{"formula": "cubic Mg13Al14", "sg": "Im-3m, No. 229", "xc": "DFT-r2SCAN", "volume-normalized absorption cross section of a small nanosphere in water (400–700 nm) [μm²/μm³]": 3.8, "volume-normalized absorption cross section of a small nanosphere in water (700–1350 nm) [μm²/μm³]": 1.1}
{"formula": "Al3InN4", "sg": "Cm", "case": "substitutional Er on the In site, in equilibrium with the phases into which the crystal would decompose", "xc": "r2SCAN with HSE06 band edges", "defect formation energy at mid-gap [eV]": 1.24}